First-principles data

Within Boltzmann equation in r²SCAN+rVV10, with I's mass set to 66.4, LaOI (lanthanum oxyiodide) (P4/nmm) (temperature: 300, mass of: I, mass: 66.4) is found to have a relative coherence contribution to the lattice thermal conductivity at room temperature (BTE, r2SCAN, one element's mass changed) of 1.26 %, a four-phonon scattering fraction for heat-carrying modes at room temperature from the Boltzmann transport equation with r2SCAN and an altered atomic mass for one element of 8.7 %, a Λ_50 at room temperature (phonon BTE, r2SCAN, mass of one element changed) of 35.5 nm, a κ_L along a at room temperature (BTE, r2SCAN, one element's mass modified) of 10.91 W/mK, a r2SCAN lattice thermal conductivity κ_lat in the b direction at room temperature from the Boltzmann transport equation with one element's mass altered of 10.91 W/mK and a lattice thermal conductivity along the c axis at room temperature (BTE, r2SCAN, one element's mass modified) of 1.12 W/mK.

Within Boltzmann equation in r²SCAN, with Nb's mass set to 180.9, Ca2TaNbO4F2 (Pma2) (temperature: 300, mass of: Nb, mass: 180.9) is found to have a relative coherence contribution to the lattice thermal conductivity at room temperature (BTE, r2SCAN, one element's mass changed) of 3.13 %, a four-phonon scattering fraction for heat-carrying modes at room temperature from the Boltzmann transport equation with r2SCAN and an altered atomic mass for one element of 7.0 %, a Λ_50 at room temperature (phonon BTE, r2SCAN, mass of one element changed) of 58.7 nm, a κ_L along a at room temperature (BTE, r2SCAN, one element's mass modified) of 20.38 W/mK, a r2SCAN lattice thermal conductivity κ_lat in the b direction at room temperature from the Boltzmann transport equation with one element's mass altered of 3.83 W/mK and a lattice thermal conductivity along the c axis at room temperature (BTE, r2SCAN, one element's mass modified) of 19.71 W/mK.